Simulation summary

Formula & Space group & Method & Result \\
\hline
Zr$_{3}$CBi & Pnma & r2SCAN & volume of the conventional unit cell (Z = 4) 389.4 Å³ \\
NbIr$_{5}$ & Cmmm & r2SCAN & volume of the conventional unit cell 175.9 Å³; number of atoms in the cell 12 \\
TiNb$_{4}$O$_{5}$ & P4/mmm & PBEsol & volume of the conventional unit cell (Z = 3) 360.6 Å³ \\
TaNbW$_{2}$S$_{8}$ & Pmm2 & r2SCAN+rVV10 & volume of the conventional unit cell 226.2 Å³; number of formula units Z 1 \\
CrTa$_{2}$O$_{6}$ & P4$_{2}$/mnm & r2SCAN & volume of the conventional unit cell (18 atoms) 200.7 Å³; volume per atom 11.15 Å³ \\
Ta$_{2}$V$_{2}$CN & P-3m1 & PBEsol & volume of the conventional unit cell 72.10 Å³; number of formula units Z 1 \\
Ni$_{3}$Au$_{2}$Bi & P-6m2 & r2SCAN & volume of the conventional unit cell 100.6 Å³; number of formula units Z 1 \\
ZrPd$_{2}$Ga & P6$_{3}$/mmc & PBEsol & volume of the conventional unit cell (8 atoms) 133.8 Å³; volume per atom 16.72 Å³ \\